Computed values

- Ti8Mo2NiPt in I4/mmm, #139: DFT (LDA) (remark: doubtful: it includes the strain energy of another functional's geometry) enthalpy of mixing ΔH_mix from the P4/mmm end members Ti4MoNi and Ti4MoPt -3.932 meV atom⁻¹